Within r2SCAN+rVV10, TmCa3Sb3 [No. 9] (remark: 4f levels left out) is found to have a ΔE_hull of 0.0 meV atom⁻¹, a calculated density of 5.37 g/cc and a heat of formation with spin-orbit effects included of -1.270 eV per atom. ZnCdO2 [No. 115] was studied in DFT (r2SCAN), where its ΔE_hull equals 74 meV atom⁻¹, its cohesive energy equals 3.43 eV per atom and its calculated density equals 6.28 g/cc. C5H12ClGaO [No. 14] was studied in r2SCAN+rVV10, where its ΔE_hull equals 65 meV atom⁻¹, its cohesive energy equals 4.09 eV per atom and its calculated density equals 1.57 g/cc. Within DFT (r2SCAN), OsNaF6 [No. 225] is found to have a ΔE_hull of 7 meV atom⁻¹, a cohesive energy of 4.15 eV per atom, a calculated density of 3.79 g/cc and a heat of formation with spin-orbit effects included of -2.348 eV per atom. Mo4Gd4O11 [No. 55] was studied in r2SCAN+U, where its ΔE_hull equals 112 meV atom⁻¹ and its calculated density equals 7.65 g/cc. Within r2SCAN+rVV10, C15H17N3O3S [No. 2] is found to have a ΔE_hull of 220 meV atom⁻¹, a cohesive energy of 4.82 eV per atom and a calculated density of 1.50 g/cc. Within r2SCAN+rVV10, PtBa4N [No. 12] is found to have a ΔE_hull of 57 meV atom⁻¹, a cohesive energy of 3.90 eV per atom, a calculated density of 5.28 g/cc and a heat of formation with spin-orbit effects included of -0.574 eV per atom. Within r2SCAN+rVV10, UAc2Cs3S6 [No. 12] is found to have a ΔE_hull of 10 meV atom⁻¹, a cohesive energy of 4.91 eV per atom, a calculated density of 5.34 g/cc and a heat of formation with spin-orbit effects included of -2.026 eV per atom.